DFT results

[HSE06] ordered AlAs0.2Sb0.8 (I-4, #82), Te at the Sb position, 1/16 substitution: calculated E_LUMO − E_HOMO = 0.000 eV
[HSE06] Cu2ZnGeTe4 (I-4), Ca substituting for Cu (site 2 of 2), 1 in 8: calculated E_LUMO − E_HOMO = 0.000 eV
[HSE12s] MgCrF6 (P312), neutral F vacancy, 24-atom cell: calculated E_LUMO − E_HOMO = 1.868 eV, total magnetization of the cell = 7 μB, largest local magnetic moment (spin contribution) = 2.497 μB